Calculated properties

r²SCAN gives Mn7GeN2 [P4/mmm] a ΔE$_{f}$ of -0.3 eV atom⁻¹.
r2SCAN+rVV10 predicts that MgZnGe$_{2}$P$_{4}$ [I-4] has a magnetic moment of 0.0 μ_B/atom.
PET-OMat-S (machine-learned potential) gives PdCu$_{4}$ [C2/m] a lowest optical-branch frequency at the BZ center (negative for an imaginary mode) of 139.6 cm⁻¹.
r2SCAN+rVV10 gives C10H18N8O14U [P-1] a n(O 2p) per atom summed over filled states of 4.4, an occupied O 2p band center relative to the valence band maximum of -3.14 eV, a n(N 2p) per atom summed over filled states of 2.5, an occupied N 2p band center relative to the valence band maximum of -6.66 eV, a n(H 1s) per atom summed over filled states of 0.7 and an occupied H 1s band center relative to the valence band maximum of -5.59 eV.
HSE06 gives KMgPO4·H2O [Pmn21] an optical dielectric constant of 2.39, a refraction index of 1.55, a Δn of 0.029, a normal-incidence reflectivity from ε$_{∞}$ of 0.046 and an electronic part of the polarisability (α$_{el}$) of 8.23 Å³ per formula unit.
PET-OMat-S (machine-learned potential) predicts that V2MnRu2Ir [I4/mmm] (remark: not the ground state) has a K$_{0}$ of 210 GPa.
HSE06 predicts that CaSbS$_{2}$I [C2/m] has a computed smallest valence-to-conduction band separation at the same k-point of 1.92 eV, a computed band gap including spin-orbit coupling of 1.64 eV and a computed smallest direct gap including spin–orbit coupling (SOC) of 1.69 eV.
r²SCAN gives Zr3GeN [Cmcm] a Fermi-level density of states of 0.44 per eV per atom.
r²SCAN predicts that Tb$_{2}$NiGa$_{4}$Ge$_{2}$ [I4/mmm] has a K$_{0}$ of 89 GPa.
r²SCAN predicts that AuZnGa4 [P222] has a volume-normalised absorption cross-section of a small spherical particle in water over 400–700 nm of 5.9 μm²/μm³ and a volume-normalised absorption cross-section of a small spherical particle in water over 700–1350 nm of 1.5 μm²/μm³.
HSE06 predicts that Ta$_{2}$WNbC$_{4}$ [Cmmm] has an average DOS within approximately ±0.2 eV of the Fermi level of 0.299 states/eV per atom.
r²SCAN predicts that BaMgZnIn2 [I-4m2] has an unsigned quadrupole coupling constant (QCC) of Mg of 3.56 MHz, a highest pure quadrupole resonance frequency of magnesium of 1.07 MHz, an electric field gradient V$_{zz}$ at Zn of -0.73 ×10²¹ V/m², a η$_{Q}$(Zn) of 0.00, an unsigned quadrupole coupling constant (QCC) of Zn of 2.17 MHz and a highest pure quadrupole resonance frequency of zinc of 0.650 MHz.
r2SCAN + spin-orbit coupling gives ScCoPtGa [F-43m] a magneto-crystalline anisotropy energy density K$_{MCA}$ of -3.89 MJ/m³ and a magnetic anisotropy ΔE of -1.5 meV per magnetic atom.
r²SCAN gives Y$_{2}$CuS$_{4}$ [P2$_{1}$/c] a b-axis electron effective mass of 1.5 mₑ, an effective mass of electrons at an angle of 17° to the crystallographic a axis of 1.6 mₑ and an electron mass 17° off the ab-plane normal of 5.9 mₑ.
HSE06 + spin-orbit coupling predicts that holes in ZnGa2Se2S2 [C2] has a thermoelectric power (TEP) at 600 K with doping of 1e+18 per cubic centimetre of 629 μV/K, a thermoelectric power (TEP) at 600 K with doping of 1e+19 per cubic centimetre of 433 μV/K, a thermoelectric power (TEP) at 600 K with doping of 1e+20 per cubic centimetre of 253 μV/K and a thermoelectric power (TEP) at 600 K with doping of 1e+21 per cubic centimetre of 126 μV/K.
GAM gives VWO$_{5}$ [Cm] a maximum site-projected spin moment of 0.960 μ_B.
HSE06 gives Al on Zr's site next to Ga on Hf's site in HfZrO4 [Pc] (an ordered alloy) (remark: the host may rearrange around Al_Zr–Ga_Hf(+1); the host may rearrange around Ga_Hf(+1)) an association energy ((Al$_\text{Zr}$-Ga$_\text{Hf}$)$^{•}$ from Al$_\text{Zr}^{×}$ + Ga$_\text{Hf}^{•}$, energy released on pairing) of 1.32 eV.
r²SCAN gives the (10-12) surface plane of Hf$_{4}$Al$_{3}$ [P6/mmm] a vacuum work function of 4.0 eV.
BEEF-vdW gives lithium tetraborate [I4$_{1}$cd] a ΔE$_{f}$ of -2.4 eV atom⁻¹. Experiment gives it a formation enthalpy of -804 kcal/mol (298 K).
r²SCAN predicts that dilute O on the B site (OB) in CrB-type manganese monoboride (remark: with a chemical potential of -0.92 eV for the replaced atom) has an enthalpy of solution from the pure element of 0.31 eV.
r²SCAN gives Hf$_{3}$Zn$_{2}$Al$_{3}$ [Cmcm] a n(Hf 5d) per atom summed over filled states of 3.3, a centre of gravity of the occupied Hf 5d states with respect to the Fermi energy of -1.80 eV, a n(Zn 3d) per atom summed over filled states of 9.9, a centre of gravity of the occupied Zn 3d states with respect to the Fermi energy of -7.66 eV, a n(Al 3p) per atom summed over filled states of 2.7 and a centre of gravity of the occupied Al 3p states with respect to the Fermi energy of -2.92 eV.
r2SCAN with HSE06 band edges gives Sr on Zn's site in SrZnF4 [I41/a] a luminescence band width at room temperature for capture of an electron by the defect with charge +1 of 1.04 eV.
r²SCAN predicts that a self-trapped hole in tungsten trioxide [P-42$_{1}$m] (remark: The perfect crystal gains by a distortion that a defect or a carrier set off in another calculation, so it is probably unstable at 0 K, and these numbers are for the undistorted form) has a stabilisation energy of the self-trapped state of 0.19 eV, an energy level above the valence band maximum of 0.61 eV and a lattice distortion energy of 0.42 eV.
r²SCAN gives RbTlCa2F6 [Fm-3m] a computed smallest direct gap including spin–orbit coupling (SOC) of 5.39 eV.